Computed values

crystal & symmetry & theory & remark & result \\
\hline
F & I4/m & r2SCAN+D3(BJ) & doubtful: two programs disagree under rev-vdW-DF2 & volume of the unit cell 231.0 Å³; number of atoms in the cell 16 \\
Zr3Ir & Pm-3n & BEEF-vdW & - & volume of the unit cell (8 atoms) 160.0 Å³ \\
AgH$_2$PO$_4$ & Fdd2 & HSE06 & - & volume of the unit cell (64 atoms) 698.5 Å³ \\
Pd$_2$IrMg$_6$ & P$\bar{3}$m1 & SevenNet-l3i5 (machine-learned potential) & - & volume of the unit cell 157.8 Å³; number of formula units Z 1 \\
SnSi2O6 & C222 & GGA-PBEsol & - & volume of the unit cell 292.7 Å³; number of formula units Z 2 \\
HfZrO4 & Cmmm & PET-OMAD-S (machine-learned potential) & - & volume of the unit cell (12 atoms) 150.5 Å³ \\
W$_2$TaC$_3$ & P6$_3$/mmc & r²SCAN & - & volume of the unit cell 127.1 Å³; number of atoms in the cell 12; volume per atom 10.59 Å³ \\
V$_9$Te$_8$ & P1 & GGA-PBEsol & - & volume of the unit cell (Z = 1) 337.8 Å³ \\
Cd$_2$Pd$_3$Ag$_3$ & Fmmm & GGA-PBEsol & - & volume of the unit cell (32 atoms) 521.3 Å³; volume per atom 16.29 Å³ \\
Zr2MoTc3 & R-3m & r²SCAN & - & volume of the unit cell (hexagonal axes, Z = 3) 311.6 Å³ \\
BeMgLi$_2$N$_2$ & R3m & r²SCAN & - & volume of the unit cell (hexagonal axes, Z = 3) 155.1 Å³ \\
Fr$_5$HF$_4$ & I4/m & PET-MAD-S 1.6 (machine-learned potential) & - & volume of the unit cell (Z = 2) 604.2 Å³ \\
Ni$_2$Bi$_2$K$_2$O$_7$ & P$\bar{3}$m1 & PBE+U & - & volume of the unit cell 251.2 Å³; number of formula units Z 1 \\
MoVN$_2$ & Pmma & r²SCAN & - & volume of the unit cell 74.74 Å³; number of atoms in the cell 8 \\
CoPdGe$_2$ & Pmn2$_1$ & GGA-PBE & - & volume of the unit cell 120.5 Å³; number of formula units Z 2 \\
BaInAlGe2 & P3m1 & WC & - & volume of the unit cell (5 atoms) 131.0 Å³; volume per atom 26.20 Å³ \\
GeSc$_2$Te$_2$S$_2$ & I$\bar{4}$m2 & LDA & - & volume of the unit cell (Z = 2) 320.1 Å³; volume per atom 22.86 Å³ \\
RhO$_2$ & Pa$\bar{3}$ & r²SCAN & - & volume of the unit cell (12 atoms) 113.5 Å³; volume per atom 9.460 Å³ \\
TlSe-type InKS$_2$ & - & HSE06 & - & volume of the unit cell (Z = 4) 416.8 Å³ \\
Ta$_2$Ti$_2$NaN$_5$ & C2/m & r²SCAN & - & volume of the unit cell 202.4 Å³; number of atoms in the cell 20; volume per atom 10.12 Å³ \\
rock salt HfC & - & MACE-MPA-0 (machine-learned potential) & - & volume of the unit cell (8 atoms) 100.6 Å³ \\
NbY$_3$O$_7$ & Cmmm & GGA-PBE & - & volume of the unit cell 300.3 Å³; number of formula units Z 2 \\
Cd$_3$SnSeTe$_3$ & R3m & HSE06 & - & volume of the unit cell (hexagonal axes, Z = 3) 824.9 Å³ \\
BiAcOTeS & P4/nmm & vdW-DF3-opt2 & - & volume of the unit cell 269.3 Å³; number of atoms in the cell 10 \\
AuLi$_3$ & Fm$\bar{3}$m & PBE+D3 & - & volume of the unit cell 226.2 Å³; number of atoms in the cell 16 \\
CaTiN2 & Pmmn & r²SCAN & - & volume of the unit cell 106.8 Å³; number of atoms in the cell 8; volume per atom 13.35 Å³ \\
FePd3Cu3Al & P-4m2 & PET-OMat-S (machine-learned potential) & - & volume of the unit cell 108.2 Å³; number of atoms in the cell 8; volume per atom 13.53 Å³ \\
InCdSbS & R3m & GGA-PBEsol & - & volume of the unit cell (hexagonal axes, Z = 3) 357.8 Å³ \\
Mo$_2$Ba$_2$PO$_5$ & P4/mmm & HSE12s & - & volume of the unit cell (Z = 1) 142.3 Å³ \\
Tl$_5$Au$_3$Rb & P6/mmm & r²SCAN & - & volume of the unit cell 263.7 Å³; number of atoms in the cell 9 \\
Sn5SSe3Te & R3m & MS1 & - & volume of the unit cell (hexagonal axes, 30 atoms) 832.4 Å³ \\
SnGe$_8$Si$_3$ & P3m1 & GFN1-xTB (tight binding) & - & volume of the unit cell 292.3 Å³; number of formula units Z 1 \\